Task: estimate the DFT (r2SCAN) result for a random alloy of Ta1.5Ru0.5O5 (C2/c).
Answer: average first-neighbour Ta–O interatomic distance 2.00 Å and average first-neighbour Ru–O interatomic distance 1.95 Å

Task: estimate the DFT (r2SCAN) result for a random solid solution of GaP0.745As0.255 (F-43m, No. 216).
Answer: average first-neighbour Ga–P interatomic distance 2.37 Å and average first-neighbour Ga–As interatomic distance 2.43 Å

Task: estimate the DFT (r2SCAN) result for a random solid solution of Nb0.25Ta0.75Al3 (I4/mmm, No. 139).
Answer: average first-neighbour Nb–Al interatomic distance 2.82 Å and average first-neighbour Ta–Al interatomic distance 2.81 Å

Q: What does r²SCAN+rVV10 give for a random alloy of AgInSeS (I-42d)?
A: The average first-neighbour Ag–Se interatomic distance is 2.66 Å, the average first-neighbour Ag–S interatomic distance is 2.53 Å, the average first-neighbour In–Se interatomic distance is 2.59 Å and the average first-neighbour In–S interatomic distance is 2.49 Å.

Task: estimate the r²SCAN+rVV10 result for a random alloy of W0.95Pt0.05Se2 (P63/mmc).
Answer: average first-neighbour W–Se interatomic distance 2.53 Å and average first-neighbour Pt–Se interatomic distance 2.66 Å

Q: What does DFT (r2SCAN) give for a random solid solution of Nb0.733Ti0.267C (Fm-3m, No. 225)?
A: The average first-neighbour Nb–C interatomic distance is 2.23 Å and the average first-neighbour Ti–C interatomic distance is 2.20 Å.

Q: What does DFT (r2SCAN) give for a random solid solution of Al0.75Y0.25B2 (P6/mmm, No. 191)?
A: The average first-neighbour Al–B interatomic distance is 2.48 Å and the average first-neighbour Y–B interatomic distance is 2.57 Å.

Task: estimate the r²SCAN+U result for a random alloy of BaCr0.75Co0.25P2O7 (P-1).
Answer: average first-neighbour Cr–O interatomic distance 2.12 Å and average first-neighbour Co–O interatomic distance 2.07 Å

Task: estimate the r²SCAN+U result for a random solid solution of Ni0.75Ca0.25Nb2O6 (Pbcn, No. 60).
Answer: average first-neighbour Ni–O interatomic distance 2.09 Å and average first-neighbour Ca–O interatomic distance 2.28 Å

Q: What does DFT (r2SCAN) give for a random solid solution of Ga0.867B0.133N (P63mc, No. 186)?
A: The average first-neighbour Ga–N interatomic distance is 1.94 Å and the average first-neighbour B–N interatomic distance is 1.69 Å.

Task: estimate the r²SCAN+rVV10 result for a random solid solution of Cu0.625Ag0.375AlTe2 (I-42d, No. 122).
Answer: average first-neighbour Cu–Te interatomic distance 2.58 Å and average first-neighbour Ag–Te interatomic distance 2.75 Å

Task: estimate the DFT (r2SCAN) result for a random alloy of Hf0.5Ta0.5C (Fm-3m).
Answer: average first-neighbour Hf–C interatomic distance 2.29 Å and average first-neighbour Ta–C interatomic distance 2.26 Å